Calculated properties

1. FeInIrS5 (C2/m): HSE06+D3 cell volume 614.7 Å³, number of formula units Z 4
2. wurtzite AlN (P63mc): r2SCAN+D3(BJ) conventional cell volume (4 atoms) 41.22 Å³
3. Pt3IrNb12 (Pmmm): r2SCAN conventional cell volume (16 atoms) 275.5 Å³
4. HfSeTe (P3m1): LDA unit-cell volume (Z = 1) 76.67 Å³
5. Rh4LaCsGe4 (P4/nmm): r2SCAN unit cell volume (Z = 2) 440.8 Å³
6. Mo3V5 (Pmm2): PBEsol unit-cell volume 110.1 Å³, number of formula units Z 1
7. ZrHfS4 (P-4m2): PET-OMAD-S (machine-learned potential) unit cell volume 119.6 Å³, number of formula units Z 1
8. HgCd2O3 (R-3m): r2SCAN+rVV10 cell volume V (hexagonal axes, 18 atoms) 267.7 Å³